We ran r²SCAN on Zr₂SnSi₃O₁₂ [I4₁/amd] and found that its unit-cell volume is 780.5 Å³ and its number of atoms in the cell is 72.
When CdHgTe2 [P3m1] is calculated with GGA-PBE, the volume of the unit cell is 146.4 Å³ and the number of atoms in the cell is 4.
We ran BEEF-vdW on Ti₄SnGeAs₂Te₄ [I-42m] and found that its conventional cell volume is 503.1 Å³, its number of formula units Z is 2 and its volume per atom is 20.96 Å³.
We ran SevenNet-l3i5 (machine-learned potential) on SnBiSe2 [P21/m] (remark: doubtful: it relaxed to a cell whose proportions differ from the given one's by over 8%) and found that its conventional cell volume (8 atoms) is 223.4 Å³.
We ran r²SCAN on BaSr2Cu6Ga3 [C2/m] and found that its conventional cell volume is 511.7 Å³, its number of atoms in the cell is 24 and its volume per atom is 21.32 Å³.
When Heusler Rh₂MnSn is calculated with HSEsol, the unit cell volume is 238.6 Å³, the number of atoms in the cell is 16 and the volume per atom is 14.91 Å³.
We ran GFN1-xTB (tight binding) on Sn₃Ge [I-42d] and found that its cell volume is 330.7 Å³, its number of formula units Z is 4 and its volume per atom is 20.67 Å³.
When TaPd₂Cu [P4/mmm] is calculated with GGA-PBEsol, the unit-cell volume is 57.69 Å³ and the number of formula units Z is 1.
We ran MACE-MPA-0 (machine-learned potential) on magnesium hafnate (MgHfO₃) [R-3] and found that its cell volume V (hexagonal axes) is 354.2 Å³ and its number of atoms in the cell is 30.
When La₂GaSi₅ [Amm2] is calculated with HSE12s, the cell volume is 320.0 Å³, the number of atoms in the cell is 16 and the volume per atom is 20.00 Å³.
We ran GGA-PBEsol on HgAsP [C2] and found that its unit cell volume (12 atoms) is 257.0 Å³.
When BaGe [Pnma] is calculated with r2SCAN+rVV10, the unit cell volume is 255.9 Å³ and the number of formula units Z is 4.
We ran r²SCAN on CaGeSi₄ [P-3m1] and found that its volume of the conventional unit cell is 255.1 Å³ and its number of formula units Z is 2.
When CsCl-type LaZn is calculated with rSCAN, the volume of the unit cell is 52.90 Å³ and the number of formula units Z is 1.
When ScGaAl2N4 [Cmmm] is calculated with TM, the cell volume V is 151.1 Å³ and the number of formula units Z is 2.
We ran r2SCAN+rVV10 on calcite-type InBO3 [R-3c] and found that its unit cell volume (hexagonal axes, Z = 6) is 312.0 Å³ and its volume per atom is 10.40 Å³.
We ran GGA-PBE on GdCoSn [Pnma] and found that its unit cell volume (12 atoms) is 245.5 Å³ and its volume per atom is 20.46 Å³.
We ran MACE-MPA-0 (machine-learned potential) on Pb₂AlTaO₆ [P4/mmm] and found that its cell volume V is 127.1 Å³, its number of atoms in the cell is 10 and its volume per atom is 12.71 Å³.
We ran r²SCAN on ZrNb₃C₄ [R-3m] and found that its unit cell volume (hexagonal axes) is 279.8 Å³ and its number of formula units Z is 3.
When Sr₃CdF₈ [I4/mmm] is calculated with r²SCAN, the unit-cell volume is 368.4 Å³, the number of formula units Z is 2 and the volume per atom is 15.35 Å³.
When CdPbSSe [R3m] is calculated with GGA-PBEsol, the unit cell volume (hexagonal axes) is 285.0 Å³, the number of atoms in the cell is 12 and the volume per atom is 23.75 Å³.
When FePt2Au3 [Cm] is calculated with r²SCAN, the cell volume is 192.6 Å³, the number of formula units Z is 2 and the volume per atom is 16.05 Å³.
When PbGe₇ [P3m1] is calculated with vdW-DF2, the cell volume V (Z = 1) is 236.2 Å³ and the volume per atom is 29.52 Å³.
When Ag₄LiZn₃ [Im-3m] is calculated with GGA-PBEsol, the unit-cell volume is 239.9 Å³ and the number of formula units Z is 2.